Simulation summary

Calculations on TiWTe4 in Cm, monoclinic with r2SCAN+rVV10 yield a mean bond length between the Ti site and its 8 nearest neighbours of 2.840 Å.
With DFT-r2SCAN, we obtain for PtCuAgO4 in C2/m, monoclinic (at 600 K) a median group velocity v_g of the heat carriers in the most thermally resistive direction of 1.4 km s⁻¹ and a median relaxation time of heat-carrying phonons along the lowest-κ direction of 4.3 ps.
Calculations on Rb2UCl6 in C2/m with r2SCAN+U yield a n(Rb 4p) per atom summed over filled states of 6.0, a VBM-referenced center of mass of the occupied Rb 4p partial DOS of -10.08 eV, a n(U 6d) per atom summed over filled states of 2.2, a n(U 5f) per atom summed over filled states of 2.8, a VBM-referenced center of mass of the occupied U 5f partial DOS of -0.84 eV and a n(Cl 3p) per atom summed over filled states of 5.4.
With r2SCAN+rVV10, we obtain for ScPSe3 in R-3, rhombohedral an ε″ (interband, 0.5 eV) of 15, an ε″ (interband, 0.75 eV) of 23, an ε″ (interband, 1 eV) of 13, an ε″ (interband, 1.25 eV) of 12, an ε″ (interband, 1.5 eV) of 2.0 and an ε″ (interband, 2 eV) of 1.1.
With r2SCAN+rVV10, we obtain for MoTa4Se10 in Cm, monoclinic a ratio of bulk modulus to shear modulus of 1.58, a longitudinal sound velocity of 3.31 km s⁻¹, a sound velocity v_T (shear mode) of 1.94 km s⁻¹, a mean sound velocity v_m of 2.15 km s⁻¹, a θ_D of 228 K and a glass limit of κ_lat of 0.51 W m-1 K-1.
With r2SCAN+rVV10, we obtain for orthorhombic perovskite KNbO3(010) on cubic BaSnO3(110), coincidence cell 2 an interfacial work of separation of 2.84 J m-2, a smallest cross-interface atomic separation of 2.02 Å and an interface dipole potential step ΔV of 0.114 eV.
With DFT-r2SCAN, we obtain for InMn2Sc6 in Immm, orthorhombic a mean Bader effective charge Q_B of Sc of 1.13 e, a mean Bader effective charge Q_B of Mn of -2.19 e and a mean Bader effective charge Q_B of In of -2.43 e.
Calculations on Mg4SiS6 in Cc, monoclinic with Boltzmann transport at a constant relaxation time (r2SCAN's bands fitted to HSE06's, with spin-orbit coupling) yield an n-type PF_max (600 K, τ = 10 fs) of 6.8 μW/(cm K²), a (S²σ)_max for electron doping along the highest-PF axis (CRTA, τ = 10 fs, T = 600 K) of 7.1 μW/(cm K²), a maximum p-type power factor at 600 K (τ = 10 fs) of 23.9 μW/(cm K²), a peak thermoelectric power factor (PF) for holes along the most favourable axis at 600 K with a constant relaxation time of 10 fs of 49.6 μW/(cm K²), a conductivity effective mass m*_c at 600 K for a hole concentration of 10²¹ cm⁻³ of 1.66 mₑ and a p-type Seebeck coefficient S (CRTA, p = 10²¹ cm⁻³, T = 600 K) of 111.1 μV K⁻¹.
Calculations on manganese aluminum in Pnma, orthorhombic with DFT-r2SCAN yield an average Bader volume of Mn of 15.8 Å³ and an average Bader volume of Al of 12.2 Å³.
With DFT-HSE06, we obtain for ordered USe0.5S0.5 in R-3m, rhombohedral a theoretical bandgap energy of 0.00 eV.
With DFT-r2SCAN, we obtain for InRhTm4 in F-43m, cubic (remark: 4f levels left out) a theoretical bandgap energy of 0.00 eV.
Calculations on V_Ga^0 in calcium gallate in Fd-3m, cubic (28-atom cell, from the pure elements) with MACE-MPA-0 (machine-learned potential) yield a defect formation energy of 7.91 eV.
Calculations on amorphous Ge50As17Se33 with r2SCAN+rVV10 (remark: a learned potential made the glass) yield a material density of 4.908 g/cm3, a Young's modulus (Y) of 38.881 GPa, an average atomic coordination of 3.183, an average distance between bonded atoms of 2.481 Å and an energy of formation ΔE_f of -0.030 eV/atom.
With DFT-HSE06, we obtain for the Ti_Mg–Al_Mg center in rocksalt magnesium oxide an E(2+/3+) - E_VBM of 2.65 eV, an E_CBM - E(2+/3+) of 3.89 eV, an E(+/2+) - E_VBM of 4.55 eV, an E_CBM - E(+/2+) of 1.99 eV, an E(0/+) - E_VBM of 6.40 eV and an E_CBM - E(0/+) of 0.14 eV.
With r2SCAN+rVV10, we obtain for La2SrSb2 in P4/mbm, tetragonal a Drude plasma energy ħΩ_p of 1.23 eV, a r.m.s. Fermi speed of 2.60 ×10⁵ m/s, a resistivity–mean free path product (ρλ) of 88.1 ×10⁻¹⁶ Ω m², a smallest intraband plasma frequency of 1.23 eV, a maximum plasma frequency of 1.24 eV and a ρλ along the most favorable axis of 85.2 ×10⁻¹⁶ Ω m².
Calculations on VOCl2Br in C2/m with rVV10 yield a formation enthalpy of -1.54 eV/atom.